DFT results

Q: What does optB88-vdW give for C5H4O3 (P21/c, No. 14) (at 4 GPa)?
A: The calculated lowest direct bandgap is 3.268 eV.

Q: What does r2SCAN+rVV10 with HSE06 band edges give for hexagonal NbN(10-10) on top of cubic NaH(100) (remark: this method failed a lab check: a barrier's change between two metals on one substrate)?
A: The n-type barrier height is 3.52 eV and the p-type barrier height is 1.37 eV.

Task: estimate the r2SCAN result for Pd14SbAs (Amm2, No. 38).
Answer: mean Bader atomic volume of palladium 15.3 Å3, mean Bader atomic volume of antimony 16.0 Å3 and mean Bader atomic volume of arsenic 14.8 Å3

Q: What does r2SCAN+rVV10 and r2SCAN give for Sr3CaSb2S (Immm, No. 71)?
A: The conduction-band Fröhlich electron–phonon coupling constant is 1.85, the E_b (electron polaron) is 28 meV, the polaron effective mass m*_p (electron) is 0.45 m_0, the hole polaron coupling constant (Froehlich alpha) is 2.71, the hole polaron binding energy is 41 meV and the averaged LO-phonon energy E_LO is 15 meV.